hexagonal HfZrC₂ (P6̄m2) / DFT-PBEsol / volume of the conventional unit cell 59.13 Å³ / number of formula units Z 1
trigonal CsKSeS (P3m1) / SCAN / unit cell volume 151.2 Å³ / number of formula units Z 1